DFT results

Crystal  Symmetry  System  Method  Result
tetragonal CaCuAuGa₂  I-4m2  -  DFT-r2SCAN  density of states at the Fermi level with spin-orbit coupling 0.42 per eV per atom
Cmce BaB2Se6(001) on F-43m SiGe(110)  -  -  r²SCAN+rVV10  W_sep 1.02 J m-2; minimum interfacial distance 2.30 Å; interface dipole Δ -0.67 eV
orthorhombic LaPt₂Zn  Pmmn  -  DFT-r2SCAN  interband contribution to ε_2 at 3 eV 13; interband contribution to ε_2 at 5 eV 6.9
monoclinic AsP  P2/m  -  r²SCAN+rVV10  V_zz at the As nucleus -13.3 ×10²¹ V/m²; quadrupole asymmetry parameter for arsenic 0.08; As quadrupolar coupling constant C_Q (absolute value) 99.8 MHz; highest ν_NQR(As) 49.9 MHz; V_zz at the P nucleus -7.07 ×10²¹ V/m²; quadrupole asymmetry parameter for phosphorus 0.03
tetragonal Fe₄Co₄N  I4/mmm  +2.4% shear strain between [110] and [001]  DFT-PBEsol  density of states N(E) averaged over approximately E_F ± 0.2 eV 1.012 states/eV per atom; DOS spin polarization near E_F -52.84 %; largest atomic spin magnetic moment 2.426 μB; energy relative to the unstrained structure 1.832 meV per atom; shear stress component 2.386 GPa
rhombohedral BaNb₂O₃(PO₄)₂  R-3c  -  DFT-r2SCAN  V/N 14 Å³ per atom
cubic LaNi₄Ag  F-43m  -  DFT-PBEsol  softest optical mode frequency at q = 0 (negative if unstable) 109.2 cm-1
orthorhombic La₃CrS₆  Pnnm  -  DFT-r2SCAN  m_e* 0.58 m₀